compound & space group & case & functional & remark & result \\
\hline
Sc₄RhGe₈ & Pmm2 & - & DFT-r2SCAN & - & average Bader volume of Sc 11.5 Å³; average Bader volume of Rh 20.2 Å³; average Bader volume of Ge 21.3 Å³ \\
C₂H₉GaN₂ & Cc & - & r²SCAN+rVV10 shifted to the HSE06 gap & - & refractive index in the long-wavelength limit 1.63; electronic dielectric constant 2.66; refractive index at 589 nm 1.65; static electronic birefringence 0.017; 589 nm birefringence 0.018; Abbe number V_d 46 \\
Mg₃Al₁₄O₂₄ & Cm & evaluated at temperature T = 600 K & DFT-r2SCAN & - & phonon frequency at which cumulative κ_lat reaches 50% of the total 96 cm^-1; phonon frequency at which cumulative κ_lat reaches 90% of the total 188 cm^-1 \\
orthorhombic SrSnO₃ (010)/tetragonal BaSrTi₂O₆ (110) [perovskite (100)] heterojunction & - & - & r²SCAN+rVV10 with HSE06 band edges & - & band offset VBM(SrSnO₃) − VBM(BaSrTi₂O₆) -0.47 eV; band offset CBM(SrSnO₃) − CBM(BaSrTi₂O₆) -0.20 eV \\
Rb₄ThPu₃Se₈ & R-3m & - & r²SCAN+rVV10 & - & thorium 6d density of states at the Fermi energy per eV per thorium atom 0.10; thorium 5f density of states at the Fermi energy per eV per thorium atom 0.11; plutonium 6d density of states at the Fermi energy per eV per plutonium atom 0.16; plutonium 5f density of states at the Fermi energy per eV per plutonium atom 2.82; selenium 4p density of states at the Fermi energy per eV per selenium atom 0.023 \\
amorphous 62ZrO₂–38BaO (mol%) & - & - & r²SCAN+rVV10 & a learned potential made the glass & high-frequency dielectric constant 3.85; static permittivity ε_s 18.4 \\
Sc₁₁Nb₃O₂₄ & P1 & substitutional magnesium impurity at the scandium site, Wyckoff position 1a (0.02, 0.8, 0.68) & DD-RSH-CAM & - & (2+/1+) double donor level above the valence band 1.46 eV; (2+/1+) double donor level below the conduction band 4.36 eV; (1+/0) donor level above the valence band 1.66 eV; (1+/0) donor level below the conduction band 4.15 eV; (0/1-) acceptor level above the valence band 1.78 eV; (0/1-) acceptor level below the conduction band 4.04 eV \\
B3P3N8 & C2 & - & DFT-HSE06 & - & calculated energy band gap 4.26 eV \\
Ti3Mo5 & P4/mmm & - & PET-OMat-S (machine-learned potential) & - & ΔH_f -0.12 eV atom⁻¹ \\
B2 YZn (100) & - & top layer Zn, then Y and, on the other side, top layer Y, then Zn & DFT-r2SCAN & - & average surface formation energy 1.40 J m⁻²; mean tensile surface stress averaged over in-plane directions 0.9 N/m \\
RhZnGa₂ & Cmcm & - & DFT-r2SCAN & - & C11 111 GPa; C12 101 GPa; C13 91.2 GPa; C22 239 GPa; C23 102 GPa; C33 201 GPa \\
Zr₃Cu₄Sn₄ & I-42m & - & DFT-r2SCAN & - & Im ε_inter at ħω = 3 eV 14; Im ε_inter at ħω = 5 eV 11 \\